Computed values

We ran r2SCAN+rVV10 on C10H14B2Cl4N2O4Pt in P-1 and found that its cohesive energy with spin-orbit coupling is 4.74 eV/atom.

When HfTi2O6 in #12 is calculated with DFT (r2SCAN), the cohesive energy with spin-orbit coupling is 7.02 eV/atom.

When RbIrF6 in #166 is calculated with DFT (r2SCAN), the cohesive energy with spin-orbit coupling is 3.72 eV/atom.

Experiment gives Ir2S3 (Pbcn) a cohesive energy of 5.06 eV per atom. When Ir2S3 in #60 is calculated with DFT (r2SCAN), the cohesive energy with spin-orbit coupling is 4.81 eV/atom.